Simulation summary

According to PET-OMAD-S (machine-learned potential), ordered Al₀.₅Ga₀.₅F₃ (R3̄, no. 148) has a volume of the unit cell (hexagonal axes, 24 atoms) of 274.8 Å³.

At the PET-OMat-S (machine-learned potential) level, TaAg₅ (C2/m, no. 12) shows a volume of the unit cell of 212.2 Å³ and a number of formula units Z of 2.